Calculated properties

Formula  Symmetry  Theory  Result
monoclinic Ga5As2Sb3  Cm, #8  PBEsol  cell volume V 522.6 Å³; number of formula units Z 2
orthorhombic V6CrGa  Amm2, #38  r2SCAN  cell volume V (16 atoms) 210.6 Å³